rock-salt indium nitride (Fm-3m, No. 225), (001) face, 4.7 Å thick / LDA / DOS near EF (about ±0.2 eV) 0.154 states/eV per atom
germanium diselenide (P-3m1, No. 164), nanosheet, 1-layer / optB86b-vdW / DOS near EF (about ±0.2 eV) 0.320 states/eV per atom
WC-type niobium nitride, at a pressure of 4.5 GPa / r²SCAN / DOS near EF (about ±0.2 eV) 0.086 states/eV per atom
Ru2Cu2Al (I4/mmm, No. 139) / WC / DOS near EF (about ±0.2 eV) 1.073 states/eV per atom